Calculations on orthorhombic AgCuSe (Pnma) with HSE06 yield a calculated band gap of 0.81 eV.
Calculations on monoclinic NbPdTe2 (P2_1/c) with r2SCAN+rVV10 yield a calculated band gap of 0.00 eV.
Calculations on cubic Hf3Sb (Pm-3m) with HISS yield a calculated band gap of 0.00 eV.
With HSE06, we obtain for orthorhombic ZnNi2O3(O2) (Pmmn) a calculated band gap of 0.00 eV.